CoDySn₂ (space group P1̄), Sn-119 Moessbauer spectrometry / DFT (r2SCAN) / average isomer shift relative to CaSnO₃ or SnO₂: 1.83 mm/s